DFT results

With r²SCAN+rVV10, we obtain for a-SiC4 (ρ = 2.629 g/cm³) (remark: a learned potential made the glass; this method failed its lab check; its conductivities tend to be low) a Allen-Feldman thermal conductivity at 300 K of 1.33 W/(m K) and a thermal diffusivity at 300 K of 0.679 mm²/s. Calculations on a-Ge–Si–Se–S (14 at.% Ge, 20 at.% Si, 50 at.% Se and 16 at.% S) with r²SCAN+rVV10 (remark: a learned potential made the glass; this method failed its lab check; its conductivities tend to be low) yield a Allen-Feldman thermal conductivity at 300 K of 0.150 W/(m K) and a thermal diffusivity at 300 K of 0.125 mm²/s.